First-principles data

Calculations on V3AlC2 (space group P63/mmc) with r²SCAN yield a plasma energy ħω_p of 3.4 eV, a root mean square electron velocity on the Fermi surface of 0.33 ×10⁶ m/s, a logarithmic moment ω_ln of the Eliashberg function of 42 meV, a coupling-weighted RMS phonon energy of 52 meV, a product λ⟨ω²⟩ of electron-phonon coupling strength and mean-square phonon energy of 730 meV² and a phonon energy at which the cumulative electron-phonon coupling λ(ω) reaches half its total of 36 meV.

Calculations on La8CoNiPt2 (space group P2/m) with r²SCAN yield a DOS at the Fermi level of 0.77 per eV per atom.

With r²SCAN+rVV10 and r²SCAN, we obtain for CuCd₂GaSe₄ (space group #121) an α_e of 0.218, an electron polaron stabilization energy of 5.5 meV, a polaron mass for electrons of 0.079 m₀, a Fröhlich α (holes) of 0.802, a stabilisation energy of the hole polaron of 20 meV and an averaged LO-phonon energy E_LO of 25 meV.

Calculations on Ta2VPtN (space group P4/mmm) with r²SCAN yield a CIELAB lightness L* of 78, an a* value of -3, a CIE b* of 1 and a chroma C* of 3.

Calculations on FeIrAl₂ (space group #139) with r²SCAN yield a K_0 of 187 GPa.

Calculations on HT-clinoenstatite MgSiO₃ with r²SCAN + SOC yield a VB spin splitting of 0.00 meV, a valence-band spin-splitting coefficient α of 0.00 eV Å, an energy separation of the spin-split conduction bands of 0.00 meV and a spin-splitting parameter α of the conduction band of 0.00 eV Å.

Calculations on Zr5Sc3Si (space group Fmm2) with r²SCAN yield a formation energy of -0.1 eV/atom.

Calculations on La₂Rh₂Sn (space group #127) with r²SCAN yield a density of states at the Fermi energy including spin-orbit interaction of 0.57 per eV per atom.

Calculations on HfTiSnC (space group #164) with r²SCAN yield an unscreened intraband plasma energy of 4.50 eV, a lowest principal unscreened plasma frequency of 2.81 eV, a position of the lowest plasmon resonance of 16.81 eV, a solar absorptance of an opaque sample of 47 %, a luminous transmittance T_lum for a 10 nm thin film of 26 % and a width of the hyperbolic region of 0.00 eV.

Calculations on Fe₃NiP₂ (space group #26) with r²SCAN yield a density of 7.32 g/cm³, an E_compound − E_competing phases of 16 meV/atom, an E_coh of 4.60 eV/atom and a N(E_F) of 0.31 per eV per atom.

Calculations on YRhF₆ (space group #148) (at a temperature of 300 K) with r²SCAN yield a 50% quantile of the κ_L-weighted phonon frequency distribution for a 100 nm grain size of 50 1/cm and a 90% quantile of the κ_L-weighted phonon frequency distribution for a 100 nm grain size of 220 1/cm.

With r²SCAN+U, we obtain for Ba₂NiTe₃O₁₂ (space group #166) a shear modulus of 51.2 GPa, an E-modulus of 130 GPa, a Poisson coefficient of 0.26, a density of 5.81 g/cm³, a B of 91.6 GPa and a universal anisotropy index A^U of 1.3.

With r²SCAN, we obtain for Y₅Rh₂Au (space group #140) a Drude plasma frequency of 2.11 eV, an rms Fermi velocity ⟨v_F²⟩^(1/2) of 2.68 ×10⁵ m/s, a λ × ρ_0 of 31.5 ×10⁻¹⁶ Ω m², a minimum plasma frequency of 1.98 eV, a Drude plasma energy (maximum over directions) of 2.17 eV and a figure of merit ρλ along the optimal transport axis of 30.2 ×10⁻¹⁶ Ω m².

With GGA-PBEsol, we obtain for NiSbO₂ (space group #20) a DOS near E_F (about ±0.2 eV) of 0.188 states/eV per atom, a degree of spin polarisation around E_F of -73.16 %, a Hill-averaged shear modulus G_H of 35.07 GPa, a Young's modulus E in the Hill approximation of 92.51 GPa, a largest local spin magnetic moment μ_spin of 0.919 μB and a Voigt-Reuss-Hill Poisson ratio ν_VRH of 0.319.

Calculations on MoCoRhAl₃ (space group #123) (1/1 SL) with r²SCAN yield a density of 7.083 g/cm³, a nearest-neighbor distance averaged over all atoms of 2.541 Å, a length of lattice vector a of 4.071 Å, a lattice parameter c of 9.581 Å, a mean bond length at the Rh site for 8-fold coordination of 2.507 Å and a mean bond length at the Co site for 8-fold coordination of 2.507 Å.

With r²SCAN, we obtain for BaRuO3 (space group P3m1) (remark: elastically unstable) a density of 6.50 g/cm³.

With r²SCAN, we obtain for Zr₂PdAu (space group #26) a computed energy gap of 0.0 eV.

With HSE06, we obtain for a (100)-oriented HfNiGe surface (space group #62) (film 12.9 angstroms in thickness) (remark: doubtful: it includes the strain energy of another functional's geometry) a specific surface energy of 2.5 J/m2.

Calculations on BaAgBiTe₃ (space group #11) with r²SCAN+rVV10 yield a K/G of 1.90, a longitudinal acoustic velocity of 2.94 km/s, a transverse elastic wave velocity v_t of 1.64 km/s, an average sound velocity of 1.82 km/s, a Debye temperature θ_D of 167 K and a lower limit of lattice thermal conductivity of 0.33 W/m-K.

Calculations on MgScCu (space group #107) with HSE06 yield a lowest zone-center optical phonon frequency (negative if imaginary) of 173.5 1/cm.

Calculations on ordered Si₀.₁₂₅Ge₀.₈₇₅N₂ (space group #148) with HSE06 yield a mean atomic volume of 8 Å³ per atom.

Calculations on CaMg3Au4 (space group P4/mmm) with r²SCAN yield a K_0 of 78 GPa.

Calculations on CaYMgZn (space group #99) with r²SCAN yield a K_0 of 39 GPa.

Calculations on Mg2Pd3Ag2 (space group R-3m) with r²SCAN yield a main component V_zz of the EFG tensor at Mg of 1.41 ×10²¹ V/m², an EFG asymmetry (Mg) of 0.00, a magnitude of the Mg quadrupole coupling constant of 6.79 MHz, a highest Mg NQR frequency of 2.04 MHz, a main component V_zz of the EFG tensor at Ag of -4.32 ×10²¹ V/m² and an EFG asymmetry (Ag) of 0.00.